DFT results

When Rh₂BeAl [P4/mmm, No. 123] is calculated with r²SCAN, the magnetization M is 0.00 μ_B/atom.
We ran r²SCAN on ZrMnGa2 [P4/mmm] and found that its Mn–Ga nearest-neighbor distance is 2.86 Å and its Zr–Ga nearest-neighbor distance is 2.86 Å.